First-principles data

r2SCAN predicts that W₂PdPt₅ [C222] has an average nearest-neighbor distance around Pt (CN = 12) of 2.780 Å.